DFT results

## triclinic TeSe₂ (space group P1)
r²SCAN+rVV10 results
C44: 7.7 GPa
C55: 4.0 GPa
C66: 15.5 GPa
C14: -0.8 GPa
C15: -0.1 GPa
C16: 0.3 GPa